| Crystal | Space group | System | Theory | Highest power factor over relaxation time (300 K) [×10¹⁰ W/(m K² s)] | Highest power factor over relaxation time (600 K) [×10¹⁰ W/(m K² s)] | Highest power factor over relaxation time (900 K) [×10¹⁰ W/(m K² s)] |
|---|---|---|---|---|---|---|
| tetragonal Ag2CdSiS4 | No. 121 | electrons in the conduction band | r2SCAN with spin–orbit coupling | 1.9 | 5.2 | 9.2 |